Computed values

Q: What does DFT-r2SCAN give for Sn2Sr3 (P4/mbm)?
A: The plasma frequency is 1.90 eV, the Fermi velocity v_F (rms) is 2.93 ×10⁵ m/s, the bulk resistivity × electron mean free path is 48.3 ×10⁻¹⁶ Ω m², the ω_p,min is 1.11 eV, the maximum Drude plasma frequency is 2.90 eV and the resistivity scaling figure of merit ρλ for the best axis is 25.3 ×10⁻¹⁶ Ω m².

Task: estimate the DFT-r2SCAN result for Sc4N (C2/c).
Answer: plasma frequency 1.29 eV, Fermi velocity v_F (rms) 1.23 ×10⁵ m/s, bulk resistivity × electron mean free path 39.9 ×10⁻¹⁶ Ω m², ω_p,min 1.14 eV, maximum Drude plasma frequency 1.54 eV and resistivity scaling figure of merit ρλ for the best axis 29.3 ×10⁻¹⁶ Ω m²

Q: What does r2SCAN+rVV10 give for BiSnAsS (Pmm2)?
A: The plasma frequency is 1.93 eV, the Fermi velocity v_F (rms) is 7.85 ×10⁵ m/s, the bulk resistivity × electron mean free path is 112 ×10⁻¹⁶ Ω m², the ω_p,min is 0.95 eV, the maximum Drude plasma frequency is 3.03 eV and the resistivity scaling figure of merit ρλ for the best axis is 51.5 ×10⁻¹⁶ Ω m².

Q: What does r2SCAN+rVV10 give for BaIn3Bi4 (C2/m)?
A: The plasma frequency is 4.12 eV, the Fermi velocity v_F (rms) is 7.08 ×10⁵ m/s, the bulk resistivity × electron mean free path is 21.9 ×10⁻¹⁶ Ω m², the ω_p,min is 3.27 eV, the maximum Drude plasma frequency is 4.85 eV and the resistivity scaling figure of merit ρλ for the best axis is 16.7 ×10⁻¹⁶ Ω m².